{"formula": "TiNi2Pb", "sg": "Fm-3m", "xc": "OFR2", "conventional cell volume [Å³]": 231.2, "number of atoms in the cell": 16, "volume per atom [Å³]": 14.45}
{"formula": "SrGa2Se4", "sg": "Cccm", "xc": "DFT (r2SCAN)", "conventional cell volume [Å³]": 761.9, "number of atoms in the cell": 28}
{"formula": "PdAuAgSn2", "sg": "P3m1", "xc": "hybrid DFT (HSE06)", "unit cell volume [Å³]": 103.4, "number of atoms in the cell": 5}
{"formula": "AgO", "sg": "P4_2/mmc", "xc": "DFT (r2SCAN)", "cell volume V [Å³]": 57.99, "number of atoms in the cell": 4}
{"formula": "BaSr2Cl6", "sg": "I4/mmm", "xc": "r2SCAN+rVV10", "cell volume V [Å³]": 1206, "number of formula units Z": 4}
{"formula": "NbMoAl10", "sg": "R-3", "xc": "DFT (PBEsol)", "volume of the conventional unit cell (hexagonal axes) [Å³]": 560.4, "number of formula units Z": 3}
{"formula": "U2TaC3", "sg": "P-6m2", "xc": "DFT (r2SCAN)", "volume of the conventional unit cell (Z = 2) [Å³]": 161.3, "volume per atom [Å³]": 13.44}
{"formula": "SrV2O5", "sg": "Pmmn", "xc": "r2SCAN+rVV10", "unit cell volume (16 atoms) [Å³]": 207.2}
{"formula": "zinc-blende CdO", "xc": "DFT (PBE)", "unit-cell volume (8 atoms) [Å³]": 136.9}
{"formula": "Tm10S19", "sg": "P4_2/n", "xc": "DFT (r2SCAN)", "unit cell volume (Z = 2) [Å³]": 1130}
{"formula": "Li7Mn5As6", "sg": "C222", "xc": "DFT (PBE)", "volume of the unit cell (36 atoms) [Å³]": 634.3, "volume per atom [Å³]": 17.62}
{"formula": "Ta9SnPb2", "sg": "C2/m", "xc": "hybrid DFT (HSE06)", "unit cell volume (24 atoms) [Å³]": 452.6, "volume per atom [Å³]": 18.86}